Compound; Space group; Case; Functional; Remark; Thermopower at 600 K for a doping level of 1e+18 cm⁻³ [uV/K]; Thermopower at 600 K for a doping level of 1e+19 cm⁻³ [uV/K]; Thermopower at 600 K for a doping level of 1e+20 cm⁻³ [uV/K]; Thermopower at 600 K for a doping level of 1e+21 cm⁻³ [uV/K]
orthorhombic InP₄N₇; Pmn2₁, No. 31; hole carriers; r2SCAN+SOC; -; 737; 538; 341; 153
rhombohedral Sr₂Hf₇O₁₆; R-3, No. 148; conduction electrons; r2SCAN+SOC; -; -750; -552; -353; -158
cubic Ba₃SiO₅; P-43m, No. 215; hole carriers; HSE06+SOC; -; 825; 626; 428; 228
ZrAl3-type Pd₃In; -; conduction electrons; r2SCAN+SOC; The undoped crystal's own electrons and holes change the coefficient by 10 μV/K or more up to 10²¹ per cm³ at 300 K, up to 10²¹ at 600 K and up to 10²¹ at 900 K, and the second set's often at heavier doping and lower temperature too. Those values, of which some even have their sign reversed, hang on the overlap, and on giving electrons and holes the same relaxation time; 0; 0; 0; -7
monoclinic C₈H₆Br₂HgN₄; P2₁/c, No. 14; conduction electrons; HSE06+SOC; -; -707; -508; -309; -104
matlockite-type SrClF; P4/nmm, No. 129; hole carriers; HSE06+SOC; -; 824; 625; 428; 240
Ta2Pt3S8; Pbam; electrons; r2SCAN+SOC; The undoped crystal's own electrons and holes change the coefficient by 10 μV/K or more up to 10¹⁹ per cm³ at 900 K, and the second set's often at heavier doping and lower temperature too. Those values hang on the gap, and on giving electrons and holes the same relaxation time. r2SCAN usually makes a gap too narrow; -616; -422; -230; -59
Sr2GeS4; P21/m; holes; r2SCAN+SOC; -; 646; 448; 254; 84